First-principles data

the interface of MgS with GaAs, strained to Hg<sub>0.3125</sub>Mg<sub>0.6875</sub>S (110) was studied in HSE06 + SOC (remark: this method failed a lab check: barrier for electrons), where its electron barrier from the first layer into the second equals -0.691 eV.
Within HSE06 + SOC, the interface of InP with Ga0.3125In0.6875P, strained to Ga0.3125In0.6875P (001) is found to have an electron barrier from the first layer into the second of 0.122 eV, a hole barrier from the first layer into the second of 0.0956 eV, a calculated first layer's gap of 1.41 eV and a calculated second layer's gap of 1.63 eV.
InAs0.0625P0.9375/In0.5Ga0.5As on InAs0.0625P0.9375(001) was studied in HSE06 + SOC, where its electron barrier from the first layer into the second equals -0.269 eV, its hole barrier from the first layer into the second equals -0.408 eV, its calculated first layer's gap equals 1.305 eV and its calculated second layer's gap equals 0.628 eV.
the interface of Ga<sub>0.9375</sub>In<sub>0.0625</sub>As with Ga<sub>0.5</sub>In<sub>0.5</sub>P, strained to AlP<sub>0.75</sub>Sb<sub>0.25</sub> (001) was studied in HSE06 + SOC, where its electron barrier from the first layer into the second equals 0.246 eV, its hole barrier from the first layer into the second equals 0.500 eV, its calculated first layer's gap equals 1.20 eV and its calculated second layer's gap equals 1.95 eV.
the interface of CdSe<sub>0.625</sub>S<sub>0.375</sub> with Cd<sub>0.1875</sub>Mg<sub>0.8125</sub>Se<sub>0.75</sub>Te<sub>0.25</sub>, strained to GaSb (001) was studied in HSE06 + SOC, where its electron barrier from the first layer into the second equals 1.017 eV, its hole barrier from the first layer into the second equals -0.007 eV, its calculated first layer's gap equals 1.541 eV and its calculated second layer's gap equals 2.551 eV.
the interface of SrTiO<sub>3</sub> with KSb<sub>0.5</sub>Ta<sub>0.5</sub>O<sub>3</sub>, strained to SrTiO<sub>3</sub> (001) was studied in a dielectric-dependent hybrid + SOC (remark: this method failed a lab check: barrier for electrons), where its electron barrier from the first layer into the second equals 1.122 eV.
the interface of LaLuO<sub>3</sub> with LaScO<sub>3</sub>, strained to LaInO<sub>3</sub> (001) was studied in a dielectric-dependent hybrid + SOC (remark: this method failed a lab check: barrier for electrons), where its electron barrier from the first layer into the second equals -0.837 eV.
In0.9375Ga0.0625As0.3125P0.6875/In0.8125Al0.1875P on InP(001) was studied in HSE06 + SOC, where its electron barrier from the first layer into the second equals 0.400 eV, its hole barrier from the first layer into the second equals 0.238 eV, its calculated first layer's gap equals 1.038 eV and its calculated second layer's gap equals 1.676 eV.
Within HSE06 + SOC, the interface of Ga<sub>0.3125</sub>Al<sub>0.6875</sub>Sb with InAs, strained to InAs (001) is found to have an electron barrier from the first layer into the second of -1.361 eV, a hole barrier from the first layer into the second of 0.363 eV, a calculated first layer's gap of 1.298 eV and a calculated second layer's gap of 0.300 eV.
the interface of Al<sub>0.1875</sub>In<sub>0.8125</sub>Sb with InSb, strained to InSb (001) was studied in HSE06 + SOC, where its electron barrier from the first layer into the second equals -0.191 eV, its hole barrier from the first layer into the second equals -0.040 eV, its calculated first layer's gap equals 0.309 eV and its calculated second layer's gap equals 0.077 eV.
the interface of GaSb with GaSb<sub>0.6875</sub>As<sub>0.3125</sub>, strained to GaSb (001) was studied in HSE06 + SOC, where its electron barrier from the first layer into the second equals -0.321 eV, its hole barrier from the first layer into the second equals 0.033 eV, its calculated first layer's gap equals 0.589 eV and its calculated second layer's gap equals 0.300 eV.
Within HSE06 + SOC, the interface of AlP<sub>0.125</sub>As<sub>0.875</sub> with Al<sub>0.875</sub>Ga<sub>0.125</sub>P<sub>0.625</sub>Sb<sub>0.375</sub>, strained to GaAs (001) is found to have an electron barrier from the first layer into the second of -0.000518 eV, a hole barrier from the first layer into the second of -0.628 eV, a calculated first layer's gap of 1.97 eV and a calculated second layer's gap of 1.35 eV.
In0.4375Al0.4375Ga0.125As/InP on InP(001) was studied in HSE06 + SOC, where its electron barrier from the first layer into the second equals -0.147 eV, its hole barrier from the first layer into the second equals 0.238 eV, its calculated first layer's gap equals 1.293 eV and its calculated second layer's gap equals 1.384 eV.
Within a dielectric-dependent hybrid + SOC, the interface of β-AlGa0.75In0.25O3 with β-Ga1.25Al0.75O3, strained to β-Ga1.25Al0.75O3 (001) is found to have an electron barrier from the first layer into the second of 0.171 eV, a calculated first layer's gap of 5.818 eV and a calculated second layer's gap of 5.937 eV.
Within HSE06 + SOC, the interface of Cd<sub>0.375</sub>Hg<sub>0.625</sub>S with CdS, strained to InP (001) is found to have an electron barrier from the first layer into the second of 0.733 eV, a hole barrier from the first layer into the second of 0.432 eV, a calculated first layer's gap of 0.926 eV and a calculated second layer's gap of 2.09 eV.
Within HSE06 + SOC, the interface of Al<sub>0.6875</sub>In<sub>0.3125</sub>As with In<sub>0.0625</sub>Al<sub>0.625</sub>Ga<sub>0.3125</sub>As, strained to In<sub>0.5625</sub>Al<sub>0.4375</sub>P (110) is found to have an electron barrier from the first layer into the second of 0.164 eV, a hole barrier from the first layer into the second of 0.0798 eV, a calculated first layer's gap of 1.71 eV and a calculated second layer's gap of 1.95 eV.
Within a dielectric-dependent hybrid + SOC, Ba0.5Sr0.5Zr0.5Ti0.5O3/LaScO3 on Ba0.5Sr0.5Zr0.5Ti0.5O3(001) (remark: this method failed a lab check: barrier for electrons) is found to have an electron barrier from the first layer into the second of 1.959 eV.
Within HSE06 + SOC, the interface of AlAs<sub>0.75</sub>P<sub>0.1875</sub>Sb<sub>0.0625</sub> with Al<sub>0.5</sub>Ga<sub>0.5</sub>As<sub>0.6875</sub>P<sub>0.3125</sub>, strained to AlAs<sub>0.5625</sub>P<sub>0.4375</sub> (110) is found to have an electron barrier from the first layer into the second of 0.301 eV, a hole barrier from the first layer into the second of -0.016 eV, a calculated first layer's gap of 1.673 eV and a calculated second layer's gap of 1.957 eV.
the interface of Ga0.875Al0.125N with In0.1875Al0.25Ga0.5625N, strained to Ga0.875Al0.125N (10−10) was studied in HSE06 + SOC, where its electron barrier from the first layer into the second equals -0.351 eV, its calculated first layer's gap equals 3.496 eV and its calculated second layer's gap equals 3.095 eV.
Within HSE06 + SOC, InAs0.5625P0.4375/InP on In0.6875Al0.3125As(001) is found to have an electron barrier from the first layer into the second of 0.263 eV, a hole barrier from the first layer into the second of 0.244 eV, a calculated first layer's gap of 0.753 eV and a calculated second layer's gap of 1.259 eV.
Within HSE06 + SOC, Zn0.5625Cd0.4375Se/Hg0.125Zn0.875Se on Zn0.75Cd0.25Se(001) is found to have an electron barrier from the first layer into the second of 0.0948 eV, a hole barrier from the first layer into the second of -0.0840 eV, a calculated first layer's gap of 1.79 eV and a calculated second layer's gap of 1.80 eV.
Within a dielectric-dependent hybrid + SOC, the interface of PbTi0.75Sn0.25O3 with Na0.5K0.5SbO3, strained to Na0.5K0.5SbO3 (001) (remark: this method failed a lab check: barrier for electrons) is found to have an electron barrier from the first layer into the second of -1.687 eV.
the interface of Mg<sub>0.625</sub>Cd<sub>0.375</sub>S with MgTe<sub>0.125</sub>S<sub>0.875</sub>, strained to GaAs (110) was studied in HSE06 + SOC, where its electron barrier from the first layer into the second equals 0.595 eV, its hole barrier from the first layer into the second equals -0.531 eV, its calculated first layer's gap equals 3.375 eV and its calculated second layer's gap equals 3.440 eV.
Within HSE06 + SOC, the interface of Cd<sub>0.3125</sub>Zn<sub>0.6875</sub>Se with Zn<sub>0.5625</sub>Cd<sub>0.4375</sub>Se<sub>0.75</sub>Te<sub>0.25</sub>, strained to Zn<sub>0.75</sub>Cd<sub>0.25</sub>Se (001) is found to have an electron barrier from the first layer into the second of 0.00204 eV, a hole barrier from the first layer into the second of -0.481 eV, a calculated first layer's gap of 1.91 eV and a calculated second layer's gap of 1.43 eV.
Within HSE06 + SOC, Al0.0625Ga0.9375Sb/In0.375Ga0.625P0.4375Sb0.5625 on InAs0.875Sb0.125(001) is found to have an electron barrier from the first layer into the second of -0.296 eV, a hole barrier from the first layer into the second of 0.199 eV, a calculated first layer's gap of 0.580 eV and a calculated second layer's gap of 0.483 eV.
the interface of Ge with Ge<sub>0.75</sub>Si<sub>0.25</sub>, strained to Ge<sub>0.90625</sub>Sn<sub>0.09375</sub> (110) was studied in HSE06 + SOC, where its electron barrier from the first layer into the second equals -0.0264 eV, its hole barrier from the first layer into the second equals 0.141 eV, its calculated first layer's gap equals 0.442 eV and its calculated second layer's gap equals 0.557 eV.
Within HSE06 + SOC, the interface of Ge with Si<sub>0.03125</sub>Ge<sub>0.84375</sub>Sn<sub>0.125</sub>, strained to Si<sub>0.03</sub>Ge<sub>0.97</sub> (001) is found to have an electron barrier from the first layer into the second of -0.0524 eV, a hole barrier from the first layer into the second of -0.230 eV, a calculated first layer's gap of 0.715 eV and a calculated second layer's gap of 0.432 eV.
Within HSE06 + SOC, the interface of In0.125Ga0.875As0.0625P0.9375 with AlP0.875As0.125, strained to AlP0.875As0.125 (001) is found to have an electron barrier from the first layer into the second of -0.579 eV, a hole barrier from the first layer into the second of 0.591 eV, a calculated first layer's gap of 2.16 eV and a calculated second layer's gap of 2.17 eV.
Within HSE06 + SOC, the interface of In<sub>0.6875</sub>Al<sub>0.3125</sub>As<sub>0.5</sub>P<sub>0.5</sub> with Ga<sub>0.6875</sub>In<sub>0.3125</sub>As, strained to InP (001) is found to have an electron barrier from the first layer into the second of -0.470 eV, a hole barrier from the first layer into the second of -0.394 eV, a calculated first layer's gap of 1.453 eV and a calculated second layer's gap of 0.589 eV.
In0.375Al0.4375Ga0.1875As/InAs0.25P0.75 on InP(001) was studied in HSE06 + SOC, where its electron barrier from the first layer into the second equals -0.274 eV, its hole barrier from the first layer into the second equals 0.092 eV, its calculated first layer's gap equals 1.276 eV and its calculated second layer's gap equals 1.094 eV.
the interface of In<sub>0.0625</sub>Al<sub>0.0625</sub>Ga<sub>0.875</sub>N with GaN, strained to GaN (0001) was studied in HSE06 + SOC, where its electron barrier from the first layer into the second equals 0.096 eV, its calculated first layer's gap equals 3.071 eV and its calculated second layer's gap equals 3.223 eV.
Within HSE06 + SOC, Al0.875Ga0.125As/Ge on Al0.875Ga0.125As(110) (remark: this method failed a lab check: barrier for electrons) is found to have an electron barrier from the first layer into the second of -0.125 eV.